{"compound": "sodium hexafluorohafnate", "space_group": "#189", "method": "TASK", "average electron effective mass [m_0]": 2.58}
{"compound": "K4Tl8La4SeS11", "space_group": "Pm", "method": "r2SCAN meta-GGA", "electronic dielectric permittivity εel (r2SCAN meta-GGA)": 5.66}
{"compound": "Ga6Ir7Sc4", "space_group": "#229", "method": "r2SCAN meta-GGA", "remark": "metallic, and in good metals electrons carry most of the heat", "ratio of bulk to shear moduli (K/G)": 2.32, "longitudinal elastic wave velocity (vl) [km s⁻¹]": 4.87, "S-wave velocity VS [km s⁻¹]": 2.55, "mean sound speed [km s⁻¹]": 2.85, "Debye characteristic temperature [K]": 337, "κph,min [W/(m K)]": 0.88}
{"compound": "CuLaBaO4", "space_group": "#107", "method": "r2SCAN and HSE06", "static relative permittivity": 25.1}
{"compound": "Y3Al5S12", "space_group": "Ia-3d", "method": "r2SCAN meta-GGA", "max. phonon frequency [1/cm]": 519, "phonon band center [1/cm]": 250, "Debye temperature θD from the average phonon frequency [K]": 479, "width of the widest forbidden frequency range between phonon bands [1/cm]": 0, "E_ZPE [meV atom⁻¹]": 46.4, "specific heat capacity at constant volume cV (T = 298 K) [J/g·K]": 0.553}
{"compound": "InAsS3", "space_group": "#62", "system": "Se substitutional on As", "method": "r2SCAN+rVV10 with HSE06 band edges", "no-phonon line energy for electron trapping by the defect in charge state +1 [eV]": 0.92, "lattice relaxation energy for electron capture by the +1 charge state [eV]": 0.92, "average phonon energy for electron capture in charge state +1 [meV]": 14, "Huang–Rhys factor (lower bound) for electron capture in the +1 charge state": 63.5, "classical barrier for nonradiative electron capture in the +1 charge state [eV]": 0.00}
{"compound": "Sn2RhCa", "space_group": "#63", "method": "r2SCAN meta-GGA", "calculated density [g/cm3]": 7.11, "E_hull (compound itself excluded from the hull) [meV atom⁻¹]": -31, "E_coh per atom [eV atom⁻¹]": 4.21, "DOS at the Fermi level [per eV per atom]": 0.35}
{"compound": "FeCoAl2", "space_group": "Fm-3m", "method": "EAM (force field)", "lowest ω_opt(Γ) (< 0 if imaginary) [1/cm]": 192.9}
{"compound": "Mg5PdIn6", "space_group": "Immm", "method": "r2SCAN meta-GGA", "real dielectric function ε1(633 nm)": -19, "imaginary part of the dielectric function at 633 nm": 21}
{"compound": "B32 InNa", "system": "hole transport", "method": "r2SCAN + SOC", "remark": "The undoped crystal's own electrons and holes change the coefficient by 10 μV/K or more up to 10²¹ per cm³ at 300 K, up to 10²¹ at 600 K and up to 10²¹ at 900 K, and the second set's often at heavier doping and lower temperature too. Those values, of which some even have their sign reversed, hang on the overlap, and on giving electrons and holes the same relaxation time. r2SCAN can close a real gap. HSE06 gives these bands no gap", "thermoelectric power (TEP) at 900 K with doping of 1e+18 per cubic centimetre [μV K⁻¹]": -33, "thermoelectric power (TEP) at 900 K with doping of 1e+19 per cubic centimetre [μV K⁻¹]": -32, "thermoelectric power (TEP) at 900 K with doping of 1e+20 per cubic centimetre [μV K⁻¹]": -29, "thermoelectric power (TEP) at 900 K with doping of 1e+21 per cubic centimetre [μV K⁻¹]": 12}
{"compound": "Rb2SrNpTe4", "space_group": "P2/m", "method": "r2SCAN+rVV10", "ΔE_hull [meV atom⁻¹]": 48, "E_coh per atom [eV atom⁻¹]": 3.75, "calculated density [g/cm3]": 5.28, "SOC-corrected formation energy [eV atom⁻¹]": -1.443}
{"compound": "AlCu3", "space_group": "#47", "method": "r2SCAN meta-GGA", "atomic volume [Å³ per atom]": 12.1}
{"compound": "Co2FeTi3", "space_group": "#164", "method": "r2SCAN meta-GGA", "saturation magnetic polarisation Js [T]": 0.27, "spin polarization at EF [%]": 60}
{"compound": "ScY2Mg", "space_group": "#123", "method": "HSE06 hybrid DFT", "remark": "doubtful: it includes the strain energy of another functional's geometry", "ΔHf [eV atom⁻¹]": -0.05}
{"compound": "SnInMg3", "space_group": "#11", "method": "r2SCAN meta-GGA", "CIELAB lightness": 93, "a*": 0.00, "CIELAB b*": 0.00, "chroma C*": 0.00}
{"compound": "GaAlFe2Cr4", "space_group": "#47", "system": "1/1 SL", "method": "SevenNet-0 (machine-learned potential)", "modulus of rigidity (Hill average) [GPa]": 71.06, "Young's modulus E in the Hill approximation [GPa]": 191.8, "VRH Poisson's ratio": 0.349, "longitudinal wave velocity of the polycrystalline aggregate [km s⁻¹]": 6.453, "speed of sound (shear waves, polycrystal) [km s⁻¹]": 3.104, "elastic Debye temperature θD [K]": 457.4}
{"compound": "InZnRh4Sc2", "space_group": "#166", "method": "r2SCAN meta-GGA", "incompressibility [GPa]": 166}
{"compound": "Sc4PdAgGa2", "space_group": "R-3m", "method": "r2SCAN meta-GGA", "resistivity × MFP, worst axis [×10⁻¹⁶ Ω m²]": 19.2}
{"compound": "V4SrK2O12", "space_group": "#125", "method": "r2SCAN meta-GGA", "incompressibility [GPa]": 43}
{"compound": "Nb5GaSi2", "space_group": "I4/mcm", "method": "r2SCAN meta-GGA", "principal component of the electric field gradient at the gallium site [×10²¹ V/m²]": 4.25, "ηQ(Ga)": 0.00, "Ga quadrupolar coupling magnitude [MHz]": 17.6, "maximum gallium nuclear quadrupole resonance (NQR) frequency [MHz]": 8.79, "principal component of the electric field gradient at the silicon site [×10²¹ V/m²]": 2.98, "ηQ(Si)": 0.35}
{"compound": "amorphous Al0.61Nb0.39O1.89", "method": "r2SCAN+rVV10", "remark": "a learned potential made the glass", "harmonic specific heat at 100 K [J/g·K]": 0.201, "harmonic specific heat at 150 K [J/g·K]": 0.332, "harmonic specific heat at 200 K [J/g·K]": 0.441, "harmonic specific heat at 250 K [J/g·K]": 0.528, "harmonic specific heat at 300 K [J/g·K]": 0.595, "harmonic specific heat at 400 K [J/g·K]": 0.686}
{"compound": "aluminum nitride", "system": "Al self-interstitial, at the chemical potential limit most favorable to the defect", "method": "r2SCAN with HSE06 band edges", "midgap formation energy [eV]": 5.98}
{"compound": "AmBaF5", "space_group": "#15", "method": "r2SCAN meta-GGA", "calculated E_gap [eV]": 0.90}
{"compound": "PdLu3", "space_group": "#62", "system": "(0 1 0) surface", "method": "r2SCAN+rVV10", "work function Φ [eV]": 3.09}